DFT results

L12 triiron aluminide(110) surface, 2 Fe termination above FeAl and, on the other side, FeAl termination above 2 Fe | r²SCAN | surface energy averaged over both terminations 2.47 J/m^2 | directionally averaged mean tensile surface stress f 1.4 N/m
FrLuSe$_2$ (R-3m) | r2SCAN+rVV10 | conduction-band density-of-states effective mass 1.1 m₀ | effective density of states at the conduction band edge at 300 K 2.8e+19 cm^-3 | CB1–CB2 separation 1.63 eV | effective mass (holes) 0.75 m₀ | density of states effective mass of holes 1.6 m₀ | effective density of states at the valence band edge at 300 K 5.2e+19 cm^-3